Simulation summary

crystal, symmetry, method, remark, result
Mg1 O2 Zn1, R-3m, GGA-PBE, -, unit-cell volume (hexagonal axes) 237.5 Å³; number of formula units Z 6
LaBiO4, C2/c, r²SCAN, -, unit-cell volume (24 atoms) 356.6 Å³; volume per atom 14.86 Å³
Bi1 O6 Pb2 Sc1, R-3, GGA-PBEsol, -, unit-cell volume (hexagonal axes) 421.0 Å³; number of atoms in the cell 30
Br2 I4 In1 Na2 Sc1, P-1, GGA-PBEsol, -, unit-cell volume (Z = 1) 359.7 Å³
Os1 Ru1 Sb4, P2/m, OFR2, -, unit-cell volume 127.6 Å³; number of formula units Z 1; volume per atom 21.27 Å³
Ge1 Mn1 Sc1, I4/mmm, HISS, -, unit-cell volume 225.4 Å³; number of formula units Z 4
Ag1 Cl5 Pb2, C2/c, r²SCAN+rVV10, -, unit-cell volume (32 atoms) 802.6 Å³
TiCl4, P2/c, LDA, -, unit-cell volume (Z = 2) 221.2 Å³; volume per atom 22.12 Å³
Ga2 Ni3 Sb4, P21/m, r²SCAN+rVV10, -, unit-cell volume (72 atoms) 1354 Å³; volume per atom 18.81 Å³
Mo3 Te5, R-3m, r²SCAN+rVV10, -, "unit-cell volume (hexagonal axes, Z = 30) 6122 Å³; volume per atom 25.51 Å³"
Cd4MnSe4Te, I-4, PET-OMat-S (machine-learned potential), -, unit-cell volume (Z = 2) 601.4 Å³
Au2 Ni2 Se5, P21/c, r²SCAN+rVV10, -, unit-cell volume (72 atoms) 1454 Å³
Br1 Ca2 Cr1 O3, P4/nmm, HSE06+D3(BJ), not the ground state, unit-cell volume (14 atoms) 204.9 Å³
Al1 Au1 Cu1 Ga1, Cmme, r²SCAN+SOC, -, unit-cell volume (Z = 4) 251.6 Å³
Ga2 In1 La3 Rh2, Amm2, LDA, -, unit-cell volume 361.6 Å³; number of atoms in the cell 16
Sr2AuAs, Fm-3m, vdW-DF3-opt1, -, unit-cell volume (Z = 4) 425.1 Å³
As1 In2 P1, R3m, GGA-PBEsol, -, unit-cell volume (hexagonal axes) 326.9 Å³; number of formula units Z 3; volume per atom 27.24 Å³
Cu1 Mn1 O2, P-1, r²SCAN, -, unit-cell volume 45.88 Å³; number of atoms in the cell 4; volume per atom 11.47 Å³
Cu2 La1 Mg1, P63/mmc, r²SCAN, -, unit-cell volume 166.9 Å³; number of formula units Z 2
Ca1 La2 Si2 Te2, R-3m, r²SCAN, -, unit-cell volume (hexagonal axes) 590.5 Å³; number of formula units Z 3; volume per atom 28.12 Å³
Ga1 Ti1 W2, P4/mmm, r²SCAN+SOC, -, unit-cell volume 62.06 Å³; number of formula units Z 1
Ga1 Li1, Fd-3m, PET-OMAD-S (machine-learned potential), -, unit-cell volume (Z = 8) 233.1 Å³
B6 Ni5 Pt1, Cm, r²SCAN+rVV10, -, unit-cell volume (Z = 2) 218.9 Å³; volume per atom 9.119 Å³
Fe1 Ge1 Mg1 O4, Imma, r²SCAN+U, -, unit-cell volume (Z = 4) 290.6 Å³